DFT results

## chalcopyrite silver aluminum telluride
r2SCAN results
lattice thermal conductivity along the most conductive direction at 300 K (BTE, r2SCAN): 1.67 W/mK
lattice thermal conductivity enhancement on isotopic purification at 300 K (r2SCAN): 0.34 %